Compound	Symmetry	System	Functional	Remark	Result
Sr2GeSe2S2	Ama2	-	r2SCAN and r2SCAN+rVV10	-	maximum Pockels coefficient r_max 3.22 pm/V; (n³r)_max 37.8 pm/V; largest n³r divided by the dielectric constant along the field 3.69 pm/V
Pr₃ReO₈	#14	-	r²SCAN	-	closest Re–O contact distance 1.81 Å; closest Pr–O contact distance 2.29 Å
V₃Cr₃Ga₂(101̄1)	#155	terminated by half a layer of Cr over VCrGa	r²SCAN	-	E_surf 2.10 J m-2
C₁₈H₁₇BrN₂O₂	#4	-	r2SCAN + spin-orbit coupling	-	valence-band spin-splitting energy 0.00 meV; conduction band spin-splitting energy 0.00 meV
double perovskite Y₂CoRuO₆(010)	-	terminated by 2 O over Y	r2SCAN+U	-	surface relaxation Δz of the outer O atoms (relative to the slab center, outward positive) -0.21 Å
HfFe₂B₂	#139	-	GGA-PBEsol	-	total magnetic moment per atom 0.00 μB/atom
Hf₃TiCu₂	#38	-	GGA-PBEsol	-	formation energy per atom -0.14 eV/atom
Ba₂ZrTiO₆	#225	-1.5% [111] uniaxial strain	HSE	-	calculated min. direct gap 3.810 eV
Bi₂CdO₂Se₂	#137	-	r²SCAN	-	atomic volume 20.9 Å^3/atom
K2CuNbS4	Fddd	-	revPBE+D3	-	formation energy per atom -1.03 eV/atom
amorphous silicon aluminum zirconium strontium oxynitride (Si₀.₄₂Al₀.₂₃Zr₀.₂₃Sr₀.₁₂O₀.₈₁N₀.₆₃₇)	-	-	r2SCAN+rVV10	a learned potential made the glass	optical dielectric constant 3.82; εs 11.8
α-quartz germanium oxide	#152	Si_Ge–N_O pair	HSE	the host may rearrange around N_O–Si_Ge(+2); the host may rearrange around N_O(+2)	complex binding energy (energy released on pairing) for (N_O-Si_Ge) (q = +2) from N_O (q = +2) + Si_Ge (q = 0) -0.18 eV